Q: What does r²SCAN give for Pt6Sn2B (space group C2/m)?
A: The D(EF) with spin-orbit interaction is 0.28 per eV per atom.

Q: What does r2SCAN+rVV10 with HSE06 band edges give for Y_{Au} in Y3Au3Bi4 (space group I-43d, No. 220)?
A: The emission FWHM at 300 K for electron capture in charge state +2 is 0.17 eV.

Task: estimate the r2SCAN+U result for MgCrO(PO4) (space group C2/c).
Answer: absolute value of the nuclear quadrupole coupling constant of chromium 54.2 MHz, frequency of the uppermost Cr NQR line 27.4 MHz, electric field gradient Vzz at P 1.12 ×10²¹ V/m² and EFG asymmetry parameter η at the P site 0.25

Q: What does PBEsol give for Ti_{Ga} in In3GaP3As (space group Amm2, No. 38) (site fraction 1/4)?
A: The substitutional energy is 0.42 eV.

Q: What does r²SCAN give for KTl (space group P6_3/mmc, No. 194)?
A: The Re εr at 633 nm wavelength is -7.6 and the ε″(633 nm) is 13.

Q: What does HSE06 give for SrY2CrN4 (space group Cmcm)?
A: The calculated min. direct gap is 1.05 eV.

Q: What does r²SCAN give for BaMg2AuGe (space group I4mm, No. 107)?
A: The interband imaginary permittivity ε″ at 0.5 eV is 13, the interband imaginary permittivity ε″ at 0.75 eV is 18, the interband imaginary permittivity ε″ at 1 eV is 11, the interband imaginary permittivity ε″ at 1.25 eV is 12, the interband imaginary permittivity ε″ at 1.5 eV is 14 and the interband imaginary permittivity ε″ at 2 eV is 26.

Task: estimate the r²SCAN result for Mg8Pd2Bi (space group C2/m, No. 12).
Answer: absolute value of the nuclear quadrupole coupling constant of bismuth 185 MHz and frequency of the uppermost Bi NQR line 29.8 MHz

Q: What does r²SCAN give for CaYMgGa (space group F-43m, No. 216)?
A: The mean Bader charge on calcium atoms is 1.25 e, the mean Bader charge on yttrium atoms is 1.21 e, the mean Bader charge on magnesium atoms is -0.28 e and the mean Bader charge on gallium atoms is -2.18 e.

Q: What does HSE06 give for Bi2CdRhO6 (space group R3, No. 146)?
A: The maximum absolute local magnetic moment on Rh (atomic-sphere integration) is 0.29 Bohr magnetons and the maximum absolute local magnetic moment on O (atomic-sphere integration) is 0.10 Bohr magnetons.

Task: estimate the r2SCAN+rVV10 and r2SCAN result for Ba4TeSeS2 (space group P2/m).
Answer: Fröhlich coupling constant α for holes 2.54, Eb (hole polaron) 65 meV, polaron-renormalized hole effective mass 1.1 m_e and effective LO phonon energy ħω_LO 25 meV

Task: estimate the r2SCAN+rVV10 result for MoO2Cl2 (space group Pmc21).
Answer: ρ_calc 2.763 g cm⁻³, avg. NN distance rNN 1.949 Å, a 7.901 Å, lattice parameter b 3.923 Å, lattice parameter c 7.711 Å and mean separation ⟨d⟩ between molybdenum and its 2 closest neighbors 1.722 Å
When MoO2Cl2 (phase not stated) is measured, the density is 3.31 g/cm³ (290 K).

Task: estimate the PBEsol+DMFT at 600 K, paramagnetic result for NiVCl6 (space group R3, No. 146) (double counting: following, kelvin: 600).
Answer: largest long-time local moment (z component, paramagnetic DMFT) 1.80 Bohr magnetons

Q: What does r²SCAN give for Ta2V3Si (space group P6_3/mmc, No. 194)?
A: The shear elastic modulus is 77 GPa and the modulus of elasticity in tension is 205 GPa.

Task: estimate the r2SCAN+U+rVV10 result for CdMnInBr5 (space group C2/c).
Answer: AFM ordering temperature (TN) 3.5 K, mean-field transition temperature TMF 4.6 K, Curie–Weiss temperature -4.6 K, magnon bandwidth W 0.48 meV, largest spin-wave velocity 0.34 km s⁻¹ and velocity of the slowest spin waves 0.21 km s⁻¹

Task: estimate the r2SCAN+rVV10 result for Y8Sb3Te4S (space group R-3m, No. 166).
Answer: absolute value of the nuclear quadrupole coupling constant of sulfur 1.19 MHz and frequency of the uppermost S NQR line 0.595 MHz